DFT results

crystal, symmetry, theory, Js [T], DOS spin polarization at EF [%]
Ag2EuSrS2F2, "P4mm, #99", r2SCAN, 0.54, 86